Simulation summary

Compound & Space group & Theory & Remark & Result \\
\hline
Bi2Te3-type In2Te3 & #166 & optB86b-vdW & - & unit cell volume (hexagonal axes, Z = 3) 459.8 Å³; volume per atom 30.65 Å³ \\
Ge4Si3C & #156 & PET-OMAD-S (machine-learned potential) & - & unit cell volume (8 atoms) 150.8 Å³ \\
CrOsO4 & #30 & r2SCAN+U & - & unit cell volume (Z = 2) 123.1 Å³; volume per atom 10.26 Å³ \\
Zr5BN4 & #87 & DFT-r2SCAN & - & unit cell volume (20 atoms) 250.8 Å³; volume per atom 12.54 Å³ \\
Mg2ZrTiO6 & #123 & revTPSS & - & unit cell volume 126.1 Å³; number of formula units Z 1; volume per atom 12.61 Å³ \\
CaAl2O4 & Fd-3m & r2SCAN+rVV10 & - & unit cell volume 599.2 Å³; number of atoms in the cell 56 \\
K2Rh3S4 & #69 & DFT-r2SCAN & - & unit cell volume 810.7 Å³; number of atoms in the cell 36; volume per atom 22.52 Å³ \\
BaMn2As2 & #139 & DFT-PBEsol & - & unit cell volume 209.4 Å³; number of atoms in the cell 10 \\
ScGeSbTe4 & R3m & rev-vdW-DF2 & - & unit cell volume (hexagonal axes) 625.2 Å³; number of formula units Z 3 \\
alpha-BeSO4 & - & PBE+D3 & - & unit cell volume 139.8 Å³; number of formula units Z 2 \\
SrZn3Si & #107 & DFT-HSE06 & - & unit cell volume 198.5 Å³; number of formula units Z 2 \\
HfWB2 & #38 & DFT-PBEsol & - & unit cell volume 89.83 Å³; number of atoms in the cell 8 \\
Sc2InS & R3m & MACE-MPA-0 (machine-learned potential) & - & unit cell volume (hexagonal axes) 253.6 Å³; number of formula units Z 3; volume per atom 21.13 Å³ \\
ZrTiC & R3m & DFT-r2SCAN & - & unit cell volume (hexagonal axes, 9 atoms) 136.5 Å³ \\
Ba(SH)Br & P63mc & r2SCAN+rVV10 & - & unit cell volume 231.6 Å³; number of atoms in the cell 8 \\
Mg2Zn3O5 & #44 & DFT (LDA) & - & unit cell volume (20 atoms) 230.3 Å³ \\
H2CdTiO4 & #6 & MACE-MPA-0 (machine-learned potential) & - & unit cell volume (8 atoms) 79.91 Å³ \\
CsMg2Be2As3 & #47 & SevenNet-l3i5 (machine-learned potential) & - & unit cell volume 189.0 Å³; number of formula units Z 1; volume per atom 23.63 Å³ \\
K2LiAlAs2 & #72 & r2SCAN+rVV10 & - & unit cell volume 586.3 Å³; number of formula units Z 4 \\
GaAlP2 & #115 & DFT (LDA) & - & unit cell volume 79.46 Å³; number of formula units Z 1 \\
Zn3SSe2 & I-4m2 & DFT-r2SCAN & - & unit cell volume (Z = 2) 257.5 Å³ \\
Ba4SbAs & #63 & GAM & - & unit cell volume 1060 Å³; number of formula units Z 4; volume per atom 44.17 Å³ \\
Ga3AsSb2 & #44 & DFT-r2SCAN & - & unit cell volume (12 atoms) 320.5 Å³ \\
NaGdSe2 & #166 & DFT-r2SCAN & - & unit cell volume (hexagonal axes, 12 atoms) 312.4 Å³ \\
Ag2LiAsSe4 & #82 & PET-OMAD-S (machine-learned potential) & - & unit cell volume 390.1 Å³; number of atoms in the cell 16 \\
InAgO & #123 & SevenNet-0 (machine-learned potential) & doubtful: it relaxed to a cell whose proportions differ from the given one's by over 8% & unit cell volume 52.02 Å³; number of atoms in the cell 3 \\
Ti3TaC3 & #63 & DFT-PBEsol & - & unit cell volume (Z = 4) 318.4 Å³ \\
SnGe & P63/mmc & DFT-PBEsol & doubtful: it relaxed to a cell whose proportions differ from the given one's by over 8% & unit cell volume 93.52 Å³; number of atoms in the cell 4 \\
BaAg2GeS4 & #121 & LAK & - & unit cell volume (Z = 2) 400.1 Å³; volume per atom 25.01 Å³ \\
Cu3Sn & #139 & HISS & - & unit cell volume (Z = 2) 114.3 Å³; volume per atom 14.29 Å³ \\
NiGaSnSiO6 & R3 & DFT-r2SCAN & - & unit cell volume (hexagonal axes, Z = 3) 297.0 Å³; volume per atom 9.900 Å³ \\
Co4HfZrSi4 & #65 & DFT-PBEsol & - & unit cell volume 261.1 Å³; number of formula units Z 2 \\